In2NiPdZn2Zr2 [P-4m2] by BEEF-vdW → volume of the unit cell (Z = 1) 142.4 Å³
Ru2GaAl [P4/mmm] by r²SCAN → unit cell volume (4 atoms) 53.44 Å³, volume per atom 13.36 Å³
ScY2Zn6 [P6/mmm] by r²SCAN → conventional cell volume (9 atoms) 171.4 Å³
CoPtNi4Al8 [P2/m] by GGA-PBEsol → unit cell volume (Z = 1) 185.6 Å³
FeSb2 [Pnnm] by GGA-PBE → cell volume V (6 atoms) 123.9 Å³, volume per atom 20.65 Å³
D019 Al3La by r²SCAN → volume of the conventional unit cell (Z = 2) 179.4 Å³
Co3Ge2Pd2Si3 [Cmmm] by GGA-PBEsol → unit cell volume 264.0 Å³, number of atoms in the cell 20
CdPb3Se4 [I-42m] by r²SCAN → unit cell volume (16 atoms) 592.9 Å³, volume per atom 37.06 Å³
CInTiW [P6_3mc] by HSE → unit cell volume (8 atoms) 115.5 Å³
AsBi5Y6 [C2/m] by GGA-PBEsol → cell volume 699.4 Å³, number of atoms in the cell 24, volume per atom 29.14 Å³
MgSSe7Zn7 [P3m1] by r²SCAN → cell volume V (16 atoms) 364.3 Å³
Ta4AlSi [I422] by PET-OMat-S (machine-learned potential) → unit cell volume (Z = 2) 200.7 Å³
NaBiRu2O6 [P4/mmm] by GGA-PBE → unit cell volume (10 atoms) 121.3 Å³
S3Y2 [R-3c] by r²SCAN → cell volume V (hexagonal axes, 30 atoms) 762.3 Å³
Cs3La2BiTe6 [C2/m] by r2SCAN+rVV10 → volume of the unit cell 1011 Å³, number of atoms in the cell 24, volume per atom 42.12 Å³
CdCl5Cs2K [Pmc2_1] by r2SCAN+rVV10 → conventional cell volume 606.8 Å³, number of formula units Z 2